Within r²SCAN, at 300 K with vibrations, CaCuPt2O6 (#65) is found to have a mean atomic volume at room temperature (r²SCAN, lattice vibrations included) of 11.66 A^3/atom.